First-principles data

When orthorhombic Sr₃GaP₃(201) in No. 64 (terminated by Sr over P, Sr, P, Ga, Sr, P and Sr, from the bulk band edges) is calculated with HSE06 hybrid DFT, the surface electron affinity is 2.16 eV.
When a (101̄)-oriented surface of spurrite Ca₅Si₂O₈(CO₃) (terminated by 2 Ca over CaO₂, from the bulk band edges) is calculated with r2SCAN meta-GGA, the surface electron affinity is -0.34 eV.
We ran PBEsol+D3(BJ) on a freestanding sheet of trigonal Ga₂SeS in No. 164 (N = 3 layers) (remark: doubtful) and found that its surface electron affinity is 3.77 eV.
When tetragonal In₃GaP₄(100) in No. 121 (d_slab = 11.5 Å) is calculated with r²SCAN+D3(BJ)-ATM, the surface electron affinity is 4.03 eV.
We ran HSE06 hybrid DFT on the (010) surface of La2SnS5 in Pbam (ending in half a plane of SnS over S, from the bulk band edges) and found that its surface electron affinity is 4.81 eV.
We ran r2SCAN meta-GGA on the (100) surface of Zn4P6N12Te in I-43m (ending in half a plane of P over 2 Zn, from the bulk band edges) and found that its surface electron affinity is 1.53 eV.
We ran HSEsol+SOC on a sheet of SnPt3S2Se6 (remark: doubtful) and found that its electron affinity is 4.46 eV.
We ran HSE06 hybrid DFT on the (100) surface of Sr2CoSi2O7 in P-421m (ending in O over Sr, from the bulk band edges) and found that its surface electron affinity is 1.92 eV.
When orthorhombic CuIrSiS₄(101) in No. 74 (terminated by Cu over 3 S, from the bulk band edges) is calculated with HSE06 hybrid DFT, the surface electron affinity is 4.51 eV.
When cubic GaSb(110) (terminated by GaSb over GaSb, from the bulk band edges) is calculated with HSE06 hybrid DFT, the surface electron affinity is 3.91 eV. Measurements on it find a surface electron affinity of 4.06 eV (single crystal, (110) face, photoelectric threshold minus gap).
When cubic Zn₃BeSe₄(110) in No. 215 (terminated by ZnBeSe₂ over Se, from the bulk band edges) is calculated with r2SCAN meta-GGA, the surface electron affinity is 3.59 eV.
When a (100)-oriented surface of monoclinic SrVO₂(PO₄) in No. 14 (terminated by O over O and VP, from the bulk band edges) is calculated with r2SCAN meta-GGA, the surface electron affinity is 5.77 eV.
When orthorhombic BaCaZnP₂(100) in No. 36 (terminated by BaCaZnP₂ over BaCaZnP₂, from the bulk band edges) is calculated with r²SCAN+rVV10, the surface electron affinity is 2.82 eV.
We ran HSE06 hybrid DFT on orthorhombic CsNa₂BO₃(110) in No. 59 (terminated by half a layer of Cs over Na, from the bulk band edges) and found that its surface electron affinity is -1.55 eV.
We ran HSE06 hybrid DFT on chalcopyrite ZnSnN₂(001) in No. 122 (terminated by Zn (out of ZnSn) over 2 N, from the bulk band edges) and found that its surface electron affinity is 4.05 eV.
We ran HSE06 hybrid DFT on the (010) surface of C10H12CuN4O4 in P21/c (ending in H over C, H, C, H, C and N, from the bulk band edges) and found that its surface electron affinity is 1.67 eV.
We ran r²SCAN+rVV10 on tetragonal InAlSb₂(100) in No. 115 (terminated by InSb over AlSb, from the bulk band edges) and found that its surface electron affinity is 3.81 eV.
We ran r2SCAN meta-GGA on triclinic ZnAl₂SeS₃(11̄0) in No. 1 (terminated by half a layer of AlSeS over ZnAlS₂, from the bulk band edges) and found that its surface electron affinity is 3.88 eV.
When the (11-20) surface of MgCdS2 in R3m (6.1 Å film) is calculated with r2SCAN meta-GGA, the surface electron affinity is 3.43 eV.
When the (110) surface of Mg3HgTe4 in P-43m (ending in Mg2Te2 over MgHgTe2, from the bulk band edges) is calculated with r²SCAN+rVV10, the surface electron affinity is 4.22 eV.
We ran DFT (PBEsol) on monoclinic Pb₂Sn₄S₃Se₃(110) in No. 10 (d_slab = 3.6 Å) and found that its surface electron affinity is 4.15 eV.
When tetragonal FePdTeO₆(101) in No. 102 (terminated by FeO over O, from the bulk band edges) is calculated with HSE06 hybrid DFT, the surface electron affinity is 4.90 eV.
When monoclinic Mg₂ZrO₄(201̄) in No. 12 (terminated by O over Mg, from the bulk band edges) is calculated with HSE06 hybrid DFT, the surface electron affinity is 1.11 eV.
We ran HSE06 hybrid DFT on M'-YTaO₄(111̄) (terminated by O over 2 O, from the bulk band edges) and found that its surface electron affinity is 2.56 eV.